PBEsol gives the (100) surface of PdGaAl (space group I4mm) (8.3 Å film) an average DOS within approximately ±0.2 eV of the Fermi level of 0.307 states/eV per atom.